| Crystal | Symmetry | System | Method | Result |
|---|---|---|---|---|
| CaLa2Si2S2 | R-3m | - | PBEsol | ρel-ph (T = 300 K, lowest-resistivity direction) 20.97 uOhm cm; resistivity anisotropy ρ_max/ρ_min 232.53; Ziman resistivity ρe-ph at T = 77 K 3.70 uOhm cm; temperature coefficient of the phonon-limited resistivity at room temperature 0.400 % per K; Drude transport lifetime τtr at room temperature 13.2 fs; plasma frequency (PBEsol) 3.43 eV |
| Ti2ScN3 | No. 164 | - | PBEsol | ρel-ph (T = 300 K, lowest-resistivity direction) 19.04 uOhm cm; resistivity anisotropy ρ_max/ρ_min 1.44; Ziman resistivity ρe-ph at T = 77 K 1.19 uOhm cm; temperature coefficient of the phonon-limited resistivity at room temperature 0.469 % per K; Drude transport lifetime τtr at room temperature 8.2 fs; plasma frequency (PBEsol) 5.30 eV |
| Zr3B2N2 | No. 187 | spin-orbit: if heavy | r²SCAN | ρel-ph (T = 300 K, lowest-resistivity direction) 20.30 uOhm cm; resistivity anisotropy ρ_max/ρ_min 1.68; electrical resistivity due to phonon scattering at 77 K in the Ziman approximation, using r2SCAN with any correction for spin-orbit interaction 1.98 uOhm cm; temperature coefficient of the phonon-limited resistivity at room temperature (r2SCAN, with any spin-orbit correction) 0.455 % per K; Drude relaxation time at room temperature (r2SCAN, with any spin-orbit correction) 13.7 fs; bare plasma frequency from the r2SCAN functional, after any correction for spin-orbit effects 3.58 eV |
| Sc5Al4 | P63/mcm | - | PBEsol | ρel-ph (T = 300 K, lowest-resistivity direction) 73.20 uOhm cm; resistivity anisotropy ρ_max/ρ_min 3.46; Ziman resistivity ρe-ph at T = 77 K 21.05 uOhm cm; temperature coefficient of the phonon-limited resistivity at room temperature 0.368 % per K; Drude transport lifetime τtr at room temperature 10.0 fs; plasma frequency (PBEsol) 1.87 eV |